| compound | symmetry | system | theory | remark | result |
|---|---|---|---|---|---|
| ZrPd2Pt5 | I4/mmm | - | r2SCAN | metallic, and in good metals electrons carry most of the heat | κe (Wiedemann–Franz, 300 K) 28 W m-1 K-1; Pugh's ratio B/G 3.19; longitudinal sound velocity 4.34 km s⁻¹; transverse wave speed cT 2.04 km s⁻¹; average sound speed v_avg 2.29 km s⁻¹; θD 273 K; κ_min 0.75 W m-1 K-1 |
| tetragonal Ge₂Sn₃ZnO₆ | P4mm | 1 GPa | GW (G₀W₀@r2SCAN) | - | theoretical minimum direct band gap 1.796 eV |
| amorphous 39.9Al₂O₃·60.1HfO₂ | - | - | r2SCAN with HSE06's shift | a learned potential made the glass | theoretical optical band gap (Tauc) 5.769 eV; n at 633 nm 1.894 |
| monoclinic BaLaMnN₄ | P2₁/m | - | r2SCAN | - | incompressibility 69 GPa |
| monoclinic C₁₁H₁₉NO₅ | P2₁ | - | r2SCAN+rVV10 | - | density of states effective mass for electrons 8.0 m_e; CB effective density of states at 300 K 5.7e+20 cm^-3; energy distance from the lowest conduction band to the next 0.00 eV; DOS effective mass m*_DOS (holes) 25 m_e; effective density of states for holes at T = 300 K 3.1e+21 cm^-3; ΔE(VB1–VB2) 0.00 eV |
| LaNi2Si | Cmcm | - | r2SCAN | - | imaginary part of the interband dielectric function at 3 eV 11; imaginary part of the interband dielectric function at 5 eV 7.2 |
| trigonal Ag₃In₄Sn | P3m1 | Pb substitutional on In (next to 3 Ag and 9 In), 1-in-16 replacement | PBEsol | doubtful | electronic DOS in a window of about ±0.4 eV centered on the Fermi energy 0.378 states/eV per atom |
| langbeinite-type K₂Be₃Mn₂F₁₂ | - | - | r2SCAN+U | - | formation energy from the elements -3.28 eV per atom |
| trigonal Mg₂ZnO₃ | P3̄m1 | temperature: 300, mass of: Zn, mass: 24.3 | Boltzmann equation in r2SCAN, with Zn's mass set to 24.3 | - | wave-like tunneling fraction of the lattice thermal conductivity at 300 K from the Boltzmann transport equation in r2SCAN with the mass of one element altered 2.87 %; relative weight of four-phonon processes in the scattering of heat-conducting phonons at 300 K after changing the mass of one atomic species (r2SCAN Boltzmann transport) 11.8 %; Λ50 at 300 K (phonon BTE, r2SCAN, mass of one element changed) 20.5 nm; κL along a at 300 K (BTE, r2SCAN, one element's mass modified) 25.34 W m-1 K-1; κL along b at 300 K (r2SCAN, phonon BTE, modified mass for one element) 25.34 W m-1 K-1; c-axis lattice thermal conductivity at 300 K from the Boltzmann transport equation in r2SCAN with the atomic mass of one element altered 20.92 W m-1 K-1 |
| InBiO4 | Cmmm | - | PBEsol | - | formation energy from the elements -1.22 eV per atom |
| monoclinic NaSrInAs₂ | C2/m | - | r2SCAN with spin–orbit coupling | - | spin splitting ΔEVB 0.00 meV; linear-in-k valence-band spin-splitting parameter 0.00 eV Å; energy separation of the spin-split conduction bands 0.00 meV; k-linear conduction-band spin-splitting coefficient 0.00 eV Å |
| hexagonal Eu₂Ag₂PAs | P6̄m2 | neutral Ag-site vacancy (next to 3 P), 24-atom cell, chemical potentials of the pure elements | PBEsol | - | E_form 0.06 eV |
| monoclinic pentavanadium octasulfide | C2/m | biaxially strained by +0.5% in the (100) plane | r2SCAN | - | net magnetic moment μ 0.69 μB/atom |
| tetragonal BiOF (001)/tetragonal BaTiO₃ (100) | - | - | r2SCAN+rVV10 with HSE06 band edges | - | ΔEv (BiOF relative to BaTiO₃) -1.06 eV |
| tetragonal YCuOSe | P4/nmm | - | r2SCAN with spin–orbit coupling | - | number density of carriers of each sign without doping at 900 K 1.6e+15 cm^-3 |
| rhombohedral PdCoO₂ (011̄5)/hexagonal CdSe (101̄0) stack | - | - | r2SCAN+rVV10 | this method failed a lab check: work of separation | work of separation 1.40 J m⁻² |
| orthorhombic Fe₃MoO₆ | Pna2₁ | - | r2SCAN+U | - | theoretical minimum direct band gap 1.45 eV |
| tetragonal Pb₂ZrO₄ | I4/mmm | 12 GPa | evGW0@PBEsol | - | theoretical minimum direct band gap 2.385 eV |
| Sr2IrCuGa4 | Amm2 | - | r2SCAN | - | incompressibility 62 GPa |
| Sr3Fe2RhO9 | P4/mmm | - | r2SCAN+U | - | site-projected magnetic moment of Fe 3.58 Bohr magnetons; site-projected magnetic moment of Rh 0.86 Bohr magnetons |
| tetragonal Ca₃MgSe₄ | P4/mmm | free holes | r2SCAN with spin–orbit coupling | - | maximum PF/τ at 300 K 5.5 ×10¹⁰ W/(m K² s); maximum PF/τ at 600 K 13 ×10¹⁰ W/(m K² s); maximum PF/τ at 900 K 20 ×10¹⁰ W/(m K² s) |
| δ-NbN (100)/cubic Na₂S (110) stack | - | - | r2SCAN+rVV10 | - | minimum interfacial distance 2.46 Å; interface dipole potential 0.67 eV |
| inverse spinel nickel manganite | Imma | - | r2SCAN+U | - | energy above the convex hull 17 meV/atom; volumetric mass density 5.21 g/cm^3 |
| BaNi2P3 | Cmcm | - | r2SCAN | - | formation energy from the elements -0.83 eV per atom |
| tetragonal Ca₄GeP₄ | P4₂/nmc | at T = 600 K | r2SCAN | - | κ_lat 2.0 W m-1 K-1; lattice contribution to thermal conductivity in the isotopically pure limit 2.0 W m-1 K-1; phonon thermal conductivity for a grain size of 100 nm 1.5 W m-1 K-1; phononic thermal diffusivity 1.2 mm²/s; volumetric heat capacity at constant volume 1.71 MJ/(m³ K); heat-capacity-weighted anharmonic phonon linewidth as a percentage of frequency 4.5 |
| orthorhombic MnOs₂Al₃ | Cmmm | - | r2SCAN | - | volumetric mass density 10.49 g/cm^3; average nearest-neighbour interatomic distance 2.569 Å; lattice parameter along the a axis 4.169 Å; b lattice parameter 12.73 Å; cell length c 3.082 Å; mean distance between the osmium site and the 12 closest atoms 2.723 Å |
| rock-salt magnesium oxide | - | Sc–vacancy complex (Sc_Mg–V_O) | HSE06 | - | (+2/+3) thermodynamic transition level above the valence band edge 1.91 eV; (+2/+3) thermodynamic transition level below the conduction band edge 4.63 eV; (+1/+2) thermodynamic transition level above the valence band edge 3.16 eV; (+1/+2) thermodynamic transition level below the conduction band edge 3.38 eV; (0/+1) thermodynamic transition level above the valence band edge 5.72 eV; donor ionization energy (0/+1) 0.83 eV |
| monoclinic Fe₂O₂(TeO₃) | P2₁/c | (100) surface, outermost layer O, subsurface Te | r2SCAN+U | - | theoretical energy gap at the surface 2.30 eV |
| MgZr4C2Bi | P-6m2 | - | r2SCAN | - | L* (CIELAB colour) 75; colour parameter a* 1; colour coordinate b* 9; chroma C* 9 |
| orthorhombic CaLa₂Cu₄Si₄ | Immm | - | r2SCAN | - | minimum copper–silicon bond distance d_min 2.35 Å; minimum calcium–copper bond distance d_min 3.12 Å; minimum lanthanum–copper bond distance d_min 3.13 Å |
| monoclinic C₆H₆N₂O₄ | Pc | - | r2SCAN+rVV10 shifted to the HSE06 gap | - | refractive index at 589 nm for light polarized at 6° to a 1.69; refractive index at 589 nm for light polarized along b 1.69; n (λ = 589 nm, E nearly ⊥ ab) 1.91 |
| TaₓHo₁₋ₓB₂ (x = 0.5) | P6/mmm | configurationally random alloy | r2SCAN | - | energy of mixing -81.8 meV/atom; interaction parameter of mixing Ω_mix -0.982 eV per shared site; volumetric mass density 10.54 g/cm^3; departure of the cell volume from Vegard's law (positive if larger) -2.1 % |